r2SCAN+rVV10 predicts that monoclinic AuSn2Se4 [Cc, #9] has an absorption of a small sphere in water (400 to 700 nm) of 8.8 μm²/μm³ and an absorption of a small sphere in water (700 to 1350 nm) of 7.1 μm²/μm³. r2SCAN meta-GGA gives orthorhombic Ba2PtRhN2 [Pmmm, #47] an absorption of a small sphere in water (400 to 700 nm) of 28 μm²/μm³ and an absorption of a small sphere in water (700 to 1350 nm) of 7.5 μm²/μm³. r2SCAN meta-GGA gives Pd2CuIn [P4/mmm] an absorption of a small sphere in water (400 to 700 nm) of 21 μm²/μm³ and an absorption of a small sphere in water (700 to 1350 nm) of 4.4 μm²/μm³. r2SCAN+rVV10 predicts that rhombohedral Sr3Y3MgTe8 [R-3m, #166] has an absorption of a small sphere in water (400 to 700 nm) of 2.4 μm²/μm³ and an absorption of a small sphere in water (700 to 1350 nm) of 1.8 μm²/μm³.